Computed values

| compound | space group | system | theory | calculated band gap [eV] | measured |
|---|---|---|---|---|---|
| Cd$_{3}$SSe$_{2}$ | R3, no. 146 | +3% biaxial strain in the (0001) plane | PBEsol | 0.58 | - |
| CsPb2IBr4 | I4/mcm | - | HSE06 | 3.27 | - |
| Zn$_{3}$PF$_{3}$ | I4mm, no. 107 | - | HSE06 | 3.75 | - |
| ZnMoO$_{4}$ (zinc molybdate) | P2/c, no. 13 | - | r2SCAN+rVV10 | 2.49 | band gap 3.22 eV (wolframite) |